Calculated properties

Task: estimate the DFT (r2SCAN) result for monoclinic Sc₂Pd₃Ga₂ in C2/m.
Answer: real relative permittivity (n² − k²) at 633 nm -4.6 and optical dielectric constant (imaginary part, 633 nm) 14

Q: What does DFT (r2SCAN) give for monoclinic Mg₂BN₂Br in C2/c?
A: The bulk modulus is 74 GPa.

Task: estimate the r²SCAN+U result for Li3Mg2UO6 in C2/m.
Answer: net spin moment 0.08 μ_B/atom

Task: estimate the r²SCAN+rVV10 result for Ge5SnS5Te in P3m1 (-3.6% biaxial strain in the (0001) plane) (remark: doubtful: it relaxed to a cell whose proportions differ from the given one's by over 8%).
Answer: strain-induced change in total energy 3.532 meV atom⁻¹ and mean in-plane stress σ_∥ (positive = tensile) -1.241 GPa